compound	space group	theory	result
LaYPdZn	F-43m	DFT (LDA)	cell volume V 355.0 Å³; number of atoms in the cell 16; volume per atom 22.19 Å³
Ti3Rh2Ag	P4/mmm	DFT-PBEsol	unit-cell volume (Z = 1) 91.05 Å³; volume per atom 15.18 Å³
cubic PtV₆Si	Pm3̄, no. 200	DFT (LDA)	unit-cell volume (8 atoms) 101.5 Å³
monoclinic Ni₃Sb₂PBr	C2, no. 5	MACE-MPA-0 (machine-learned potential)	unit cell volume 526.5 Å³; number of formula units Z 4